DFT results

crystal	space group	functional	hole mass within layers [m_e]	hole density of states mass [m_e]	effective density of valence states at 300 K [per cm³]	distance to the next valence band of its spin [eV]	distance to the valence top of the other spin [eV]
CrSeBr	Pmmn	r²SCAN+rVV10	0.15	0.73	1.6e+19	0.14	0.09
CrOCl	Pmmn	r²SCAN+U+rVV10	0.95	0.94	2.3e+19	0.45	1.61
copper plutonium bromide (CuPuBr<sub>6</sub>)	C2/m	r²SCAN+rVV10	1.6	5.4	3.2e+20	0.15	0.05
C<sub>4</sub>H<sub>20</sub>MnN<sub>4</sub>O<sub>18</sub>V<sub>6</sub>	P-1	r²SCAN+U+rVV10	10	7.9	5.6e+20	0.05	1.20
magnesium manganese chloride (Mg<sub>5</sub>MnCl<sub>12</sub>)	C2/m	r²SCAN+U+rVV10	12	14	1.3e+21	0.00	0.78